Calculations on Zr3N2Se2 in P63/mmc, #194 with r2SCAN yield a unit cell volume (14 atoms) of 242.1 Å³ and a volume per atom of 17.29 Å³. With mBEEF, we obtain for zinc blende boron phosphide in F-43m, #216 a unit cell volume of 92.11 Å³, a number of atoms in the cell of 8 and a volume per atom of 11.51 Å³. Calculations on CuPdSn8 in C222, #21 with LDA yield a unit cell volume of 458.5 Å³ and a number of formula units Z of 2. With SevenNet-0 (machine-learned potential), we obtain for C15 MgZn2 a unit cell volume (Z = 8) of 404.7 Å³. With r2SCAN+rVV10, we obtain for LiAl2BrCl6 in Cc a unit cell volume of 1145 Å³ and a number of formula units Z of 4. Calculations on LaPt in Cmcm, #63 with r2SCAN yield a unit cell volume (8 atoms) of 202.4 Å³ and a volume per atom of 25.30 Å³. Calculations on MgScIr4 in F-43m, #216 with AM05+U yield a unit cell volume (Z = 4) of 389.3 Å³. Calculations on ZnCdSe2 in P-4m2 with MACE-MPA-0+D3(BJ) (machine-learned potential) yield a unit cell volume of 99.70 Å³ and a number of formula units Z of 1. Calculations on ScHf4C5 in I4/m, #87 with r2SCAN yield a unit cell volume (Z = 2) of 250.2 Å³ and a volume per atom of 12.51 Å³. Calculations on Hg3ZnSe2Te2 in Cm, #8 with Stillinger-Weber (force field) yield a unit cell volume (16 atoms) of 469.4 Å³ and a volume per atom of 29.34 Å³. With r2SCAN+U, we obtain for LiCuNiMn3O8 in P213 a unit cell volume of 557.2 Å³, a number of atoms in the cell of 56 and a volume per atom of 9.950 Å³. Calculations on double perovskite LiLa2TaO6 with HSE06 yield a unit cell volume (Z = 2) of 259.2 Å³.